First-principles data

Formula & Symmetry & System & Method & Mean density of states in a window of roughly ±0.2 eV centred on EF [states/eV per atom] \\
\hline
Ba₂Pt₂Al & R3̄m & (101̄0) face, film thickness 6.3 Å & HSE06 hybrid DFT & 0.515 \\